| crystal | space group | functional | result |
|---|---|---|---|
| HfMoO4 | Cmmm | r2SCAN+U, with HSE06's ε∞ | top of the phonon spectrum at Γ with the LO–TO correction applied 792 cm⁻¹ |
| Cl4NaNi | P-1 | r2SCAN+U+rVV10 | E_hull 132 meV per atom; D_calc 2.85 g cm⁻³ |
| SrBi4S7 | Cm | r2SCAN+rVV10 shifted to the HSE06 gap | n(0) 3.14; high-frequency dielectric constant 9.84; refractive index at 589 nm 3.67; zero-frequency electronic birefringence Δn(0) 0.221; birefringence value (Δn) at λ = 589 nm 0.380; direct absorption edge (α = 1 μm⁻¹) 2.21 eV |
| AgIn | Pm-3m | DFT (r2SCAN) | current spin polarization P (majority minus minority) 0.00 %; lowest intraband plasma frequency over all polarization directions 9.44 eV; largest plasma energy ħω_p along any direction 9.44 eV; ρ × λ 8.0 10⁻¹⁶ Ω m²; ρ × λ (best axis) 8.0 10⁻¹⁶ Ω m²; product of bulk resistivity and mean free path along the least favourable axis 8.0 10⁻¹⁶ Ω m² |